At the DFT-r2SCAN level, BaLaMnS4 in Cmcm, #63 shows a total magnetic moment per formula unit of 4.00 μB.

According to DFT-PBEsol, EuAg3Au2 in Cmmm, #65 (remark: another spin order may be lower) has a net moment per formula unit of 7.06 μB.

According to r²SCAN+rVV10, Sb2TeSe2 in Pm, #6 has a magnetic moment of 0.00 μB per formula unit.

At the DFT-r2SCAN level, BaZrP2 in R-3m shows a net magnetic moment per formula unit of 0.00 μB.

According to DFT-r2SCAN, AgFeAsO4 in I-4, #82 (remark: another spin order may be lower) has a net magnetic moment of 4.00 μB per formula unit.

At the DFT-r2SCAN level, RbNiFeF6 in Imma, #74 shows a magnetic moment of 3.00 μB per formula unit.

At the PBE0 level, B1 rubidium fluoride shows a total magnetic moment of 0.00 μB per formula unit.

At the HSE06+D3 level, ZrTeSe in P3m1, #156 shows a magnetic moment of 0.00 μB/formula unit.